Compound  Space group  Case  Theory  Remark  Result
tetragonal yttrium orthotantalate  #88  Ta_i center  DD-RSH-CAM  further charges may be stable  (+1/0) CTL above the VBM 5.65 eV; (+1/0) CTL below the CBM 1.71 eV; (0/-1) CTL above the VBM 5.77 eV; (0/-1) CTL below the CBM 1.59 eV
a-Si2N2O  -  Cl_N center, mean over sites  DFT-r2SCAN  the same calculation in HSE06 failed its lab check in oxides; a learned potential made the glass  (+2/+1) CTL above the VBM 1.39 eV; (+1/0) CTL above the VBM 1.23 eV; (+2/0) CTL above the VBM 1.31 eV